Calculated properties

Crystal & Symmetry & Functional & Remark & Result \\
\hline
tetragonal Cs$_{2}$Mg$_{2}$I$_{5}$Br & #139 & rev-vdW-DF2 & - & magnetic moment per formula unit 0.00 μB \\
LaLuHg2 & P4/mmm & GGA-PBE & - & total spin moment per formula unit 0.00 μB \\
orthorhombic LiCu$_{2}$BP$_{2}$O$_{8}$(OH)$_{2}$ & #19 & r2SCAN+U & - & total spin moment per formula unit 0.00 μB \\
Sc18Hf4Zn41 & P3 & r²SCAN & - & total magnetization per formula unit 0.00 Bohr magnetons \\
monoclinic CsInWO$_{4}$BrCl & #12 & HSE06 & - & magnetic moment 0.00 μB/formula unit \\
Mn2Zn3Al3 & Pmmm & MS-B86bl & another spin order may be lower & magnetic moment 5.46 μB/formula unit \\
trigonal CoRh & #164 & TASK & another spin order may be lower & net moment per formula unit 2.72 μB \\
KAgPd2F8 & P2/m & r²SCAN & - & net magnetic moment 0.00 μB per formula unit \\
AlPO4·2H2O & P21/c & r2SCAN+rVV10 & - & magnetic moment 0.00 μB per formula unit \\
tetragonal Ba$_{2}$MnO$_{4}$ & #139 & r2SCAN+U & - & net moment 0.00 μB/formula unit \\
tetragonal TcClF$_{3}$ & #118 & r²SCAN & - & net moment per formula unit 0.00 μB \\
mcbirneyite (copper(II) orthovanadate) & - & r²SCAN & - & net magnetic moment 0.00 μB/formula unit \\
rhombohedral Nb$_{2}$CCl$_{2}$ & #166 & rev-vdW-DF2 & - & magnetic moment 0.00 μB per formula unit \\
trigonal LaSc$_{18}$Hf$_{5}$N$_{24}$ & #164 & r²SCAN & - & net moment 0.00 μB/formula unit \\
triclinic NiPdF$_{10}$ & #2 & TM & another spin order may be lower & magnetic moment per formula unit 3.99 μB \\
rhombohedral ZrCoN$_{2}$ & #166 & GGA-PBE & not the ground state & total magnetic moment 0.97 μB/formula unit \\